Computed values

1. hexagonal InGaO₃(11-20) on top of tetragonal Cu₂ZnGeTe₄(100): r²SCAN+rVV10 with HSE06 band edges valence offset (film less substrate) -2.75 eV, conduction offset (film less substrate) 0.16 eV
2. tetragonal CdSnP₂(101) on top of tetragonal CdSnAs₂(101), fit 3: r²SCAN+rVV10 with HSE06 band edges (remark: not checked against measurements) valence offset (film less substrate) -0.46 eV, conduction offset (film less substrate) 0.54 eV
3. HfO₂(010) (Pbca) on top of tetragonal CaWO₄(001): r²SCAN+rVV10 with HSE06 band edges valence offset (film less substrate) 0.63 eV, conduction offset (film less substrate) 1.06 eV
4. I41/a BaAu2O4(110) on R-3 MgTiO3(0001): r²SCAN+rVV10 with HSE06 band edges valence offset (film less substrate) 1.54 eV, conduction offset (film less substrate) -0.72 eV
5. orthorhombic BaZnOS(011) on top of monoclinic La₂SiO₅(100): r²SCAN+rVV10 with HSE06 band edges valence offset (film less substrate) 1.73 eV, conduction offset (film less substrate) -1.14 eV
6. I-42d CdSnP2(110) on F-43m AlAs(110): HSE06 (remark: not checked against measurements) valence offset (film less substrate) 0.20 eV, conduction offset (film less substrate) -0.58 eV
7. cubic Si(110) on top of tetragonal AlInP₂(112) [zincblende (110)], fit 2: r²SCAN+rVV10 with HSE06 band edges (remark: not checked against measurements) valence offset (film less substrate) 0.40 eV, conduction offset (film less substrate) -0.67 eV
8. trigonal MgCl₂(0001) on top of hexagonal In₂Se₃(10-10): r²SCAN+rVV10 with HSE06 band edges valence offset (film less substrate) -2.77 eV, conduction offset (film less substrate) 2.37 eV
9. orthorhombic ScAlO₃(100) on top of cubic PbS(110), fit 2: r²SCAN+rVV10 with HSE06 band edges valence offset (film less substrate) -3.24 eV, conduction offset (film less substrate) 2.86 eV
10. tetragonal MgF₂(110) on top of monoclinic SrGeO₃(10-1): r²SCAN+rVV10 with HSE06 band edges valence offset (film less substrate) -2.65 eV, conduction offset (film less substrate) 1.71 eV
11. rhombohedral InSe(0001) on top of cubic BeTe(111)B: r²SCAN+rVV10 with HSE06 band edges valence offset (film less substrate) -1.04 eV, conduction offset (film less substrate) -2.30 eV
12. cubic GaN(110) on top of tetragonal Ca₄Sb₂O(001): r²SCAN+rVV10 with HSE06 band edges valence offset (film less substrate) -1.81 eV, conduction offset (film less substrate) -0.17 eV
13. tetragonal ZnSiAs₂(100) on top of monoclinic Al₂O₃(100): r²SCAN+rVV10 with HSE06 band edges valence offset (film less substrate) 2.25 eV, conduction offset (film less substrate) -2.70 eV
14. monoclinic Lu₂Si₂O₇(010) on top of hexagonal SrCuAs(0001): r²SCAN+rVV10 with HSE06 band edges valence offset (film less substrate) -5.12 eV, conduction offset (film less substrate) 1.08 eV
15. tetragonal ZnGeP₂(100) on top of cubic CuCl(100), fit 2: HSE06 (remark: this method missed its lab check) valence offset (film less substrate) -0.46 eV, conduction offset (film less substrate) -0.95 eV
16. tetragonal Ca₄P₂O(101) on top of orthorhombic SrZrO₃(010): r²SCAN+rVV10 with HSE06 band edges valence offset (film less substrate) 3.55 eV, conduction offset (film less substrate) 0.28 eV
17. cubic CdTe(110) on top of trigonal Pr₂O₂S(01-11): r²SCAN+rVV10 with HSE06 band edges (remark: 4f levels left out) valence offset (film less substrate) 1.22 eV, conduction offset (film less substrate) -1.36 eV
18. rhombohedral LiCoO₂(10-14) on top of cubic GaAs(110), fit 2: r²SCAN+rVV10 with HSE06 band edges valence offset (film less substrate) -1.66 eV, conduction offset (film less substrate) 1.29 eV
19. trigonal Pr₂O₂S(0001) on top of hexagonal MoTe₂(0001): r²SCAN+rVV10 with HSE06 band edges (remark: 4f levels left out) valence offset (film less substrate) -0.505 eV, conduction offset (film less substrate) 2.16 eV
20. tetragonal CaZnF₄(001) on top of orthorhombic Ta₃N₅(110): r²SCAN+rVV10 with HSE06 band edges valence offset (film less substrate) -4.58 eV, conduction offset (film less substrate) 1.01 eV
21. F-43m CdTe(110) on Pnma YF3(111): r²SCAN+rVV10 with HSE06 band edges valence offset (film less substrate) 4.95 eV, conduction offset (film less substrate) -4.08 eV
22. Fm-3m K2Te(110) on P-4m2 AlGaAs2(100) [zincblende (110)]: r²SCAN+rVV10 with HSE06 band edges valence offset (film less substrate) -1.48 eV, conduction offset (film less substrate) -0.446 eV
23. cubic Gd₂Sn₂O₇(110) on top of cubic AlP(110): r²SCAN+rVV10 with HSE06 band edges (remark: 4f levels left out) valence offset (film less substrate) -3.14 eV, conduction offset (film less substrate) -0.852 eV
24. F-43m BN(100) on P43212 ZnP2(001): r²SCAN+rVV10 with HSE06 band edges valence offset (film less substrate) -2.12 eV, conduction offset (film less substrate) 1.55 eV